InCuFe2Se4 [I-42m, #121] by DFT (r2SCAN) => net magnetic moment 0.00 μB/formula unit
Bi2NiO6 [P42/mnm, #136] by r²SCAN+U => net magnetic moment 0.00 μB/formula unit
TlFeI3 [Pnma, #62] by r²SCAN+U => net magnetic moment 0.00 μB/formula unit
SnP2S7 [P2/c, #13] by r²SCAN+rVV10 => net magnetic moment 0.00 μB/formula unit
K2Ge2Cr2O7 [P1, #1] by DFT (r2SCAN) => net magnetic moment 0.00 μB/formula unit
MnMo17N36 [Cm] by DFT (r2SCAN) => net magnetic moment 1.00 μB/formula unit
Ti3SiC2 [P63/mmc] by DFT (r2SCAN) => net magnetic moment 0.00 μB/formula unit
Dy4ZnS2 [Cmcm, #63] by DFT (r2SCAN) (remark: 4f moments left out; the magnetic order is undecided) => net magnetic moment 0.4 μB/formula unit
CsCl-type RhBe by DFT (r2SCAN) => net magnetic moment 0.00 μB/formula unit
Cs2YAcS4 [R-3m, #166] by DFT (r2SCAN) => net magnetic moment 0.00 μB/formula unit
Li2CuAs [P63/mmc, #194] by DFT (r2SCAN) => net magnetic moment 0.00 μB/formula unit
LiBi(CO3)2 [P21/m, #11] by DFT (r2SCAN) => net magnetic moment 0.00 μB/formula unit
A15 Mo3Ge [Pm-3n, #223] by DFT (PBEsol) => net magnetic moment 0.00 μB/formula unit
NiTh2N3 [Immm, #71] by DFT (r2SCAN) (remark: the magnetic order is undecided) => net magnetic moment 0.00 μB/formula unit
La2CoNiSi4 [Amm2] by DFT (r2SCAN) => net magnetic moment 0.00 μB/formula unit
Fe3Au3O8 [R32] by TPSS (remark: another spin order may be lower) => net magnetic moment 7.89 μB/formula unit
Cs2RbMnO4 [P21/m] by r²SCAN+U (remark: the magnetic order is undecided) => net magnetic moment 0.00 μB/formula unit
Pb2SbVO6 [Amm2] by DFT-LDA (remark: another spin order may be lower) => net magnetic moment 1.43 μB/formula unit
CaGaAlAs2 [R3m] by r²SCAN+rVV10 => net magnetic moment 0.00 μB/formula unit
Ir5CoAl6 [Cmmm, #65] by DFT (PBE) => net magnetic moment 0.62 μB/formula unit
CaNi2Sn2O7 [I4/mmm, #139] by DFT (PBEsol) (remark: not the ground state) => net magnetic moment 3.68 μB/formula unit
YWN2 [C2/m, #12] by DFT (r2SCAN) => net magnetic moment 0.00 μB/formula unit
BaSrRu2O6 [Imm2, #44] by DFT (PBE) (remark: another spin order may be lower) => net magnetic moment 3.44 μB/formula unit
KNaO [P4/nmm, #129] by r²SCANh => net magnetic moment 0.00 μB/formula unit